We ran SevenNet-0 (machine-learned potential) on monoclinic Sc3AsTe3 (P21/m, monoclinic) and found that its cell volume (Z = 2) is 378.3 Å³.
When tetragonal Ba5Mg4Zn intermetallic (P4/mmm, tetragonal) is calculated with r2SCAN meta-GGA, the unit cell volume is 402.0 Å³ and the number of atoms in the cell is 10.
When Fe2PdAl3 (P-3m1) is calculated with MS-B86bl, the conventional cell volume is 74.47 Å³ and the number of atoms in the cell is 6.
When orthorhombic barium bismuth oxide Ba2Bi2O5 (Pbam, orthorhombic) is calculated with r²SCAN+rVV10, the cell volume V is 320.2 Å³ and the number of formula units Z is 2.
When Ga2Al2Te3SSe2 (P1) is calculated with DFT (PBEsol), the unit cell volume is 275.4 Å³ and the number of formula units Z is 1.
When trigonal PtZn2 intermetallic (P-3m1, trigonal) is calculated with HSE06 hybrid DFT, the volume of the unit cell is 44.80 Å³ and the number of formula units Z is 1.
We ran r2SCAN meta-GGA on CoRh2H8 (P4/mmm) and found that its unit cell volume (Z = 1) is 69.08 Å³.
When hexagonal strontium zinc phosphide Sr2ZnP2 (P-6m2, hexagonal) is calculated with DFT (PBE), the unit cell volume (5 atoms) is 130.4 Å³.